{"formula": "Ti4Mo3", "sg": "C2/m", "xc": "r2SCAN meta-GGA", "net magnetization [μB/atom]": 0.06}
{"formula": "strontium azide", "sg": "Fddd, No. 70", "xc": "r2SCAN meta-GGA", "net magnetization [μB/atom]": 0.00}
{"formula": "CuPbRbCl₆", "sg": "C2, No. 5", "xc": "r2SCAN+rVV10", "net magnetization [μB/atom]": 0.00}
{"formula": "Cu₄CsS₃", "sg": "P4/mmm, No. 123", "xc": "r2SCAN meta-GGA", "net magnetization [μB/atom]": 0.00}
{"formula": "CuThAsSe", "sg": "P2₁/c, No. 14", "xc": "r2SCAN meta-GGA", "net magnetization [μB/atom]": 0.00}
{"formula": "Pd₅Mn₂Mg", "sg": "I4/mmm, No. 139", "xc": "r2SCAN meta-GGA", "net magnetization [μB/atom]": 0.00}
{"formula": "SrSb2Co2O7", "sg": "C2", "xc": "r2SCAN meta-GGA", "net magnetization [μB/atom]": 0.00}
{"formula": "vanadium antimonide", "sg": "Cmcm, No. 63", "xc": "r2SCAN+rVV10", "net magnetization [μB/atom]": 0.00}
{"formula": "NbPdAgO₄", "sg": "C2, No. 5", "xc": "r2SCAN meta-GGA", "net magnetization [μB/atom]": 0.00}
{"formula": "Sc₂Y₅", "sg": "C2/c, No. 15", "xc": "r2SCAN meta-GGA", "net magnetization [μB/atom]": 0.67}
{"formula": "GaTi₂HfC", "sg": "P4/mmm, No. 123", "xc": "r2SCAN meta-GGA", "net magnetization [μB/atom]": 0.18}
{"formula": "Zr₃BN", "sg": "Cmcm, No. 63", "xc": "r2SCAN meta-GGA", "net magnetization [μB/atom]": 0.00}
{"formula": "orthorhombic barium vanadium sulfide", "xc": "DFT (PBEsol)", "net magnetization [μB/atom]": 0.10}
{"formula": "Fe₂MgSr₃O₉", "sg": "P3̄m1, No. 164", "xc": "LAK", "net magnetization [μB/atom]": 0.00}
{"formula": "AlV₂Ta", "sg": "Fm3̄m, No. 225", "xc": "r2SCAN meta-GGA", "net magnetization [μB/atom]": 0.00}
{"formula": "Pt₅Mn₃", "sg": "Cmmm, No. 65", "xc": "r2SCAN meta-GGA", "net magnetization [μB/atom]": 0.54}